First-principles data

Calculations on In2N4SiZn [No. 14] with r2SCAN yield a magnetic moment of 0.00 μ_B/atom.
With rev-vdW-DF2, we obtain for CClY [No. 12] a magnetic moment of 0.00 μ_B/atom.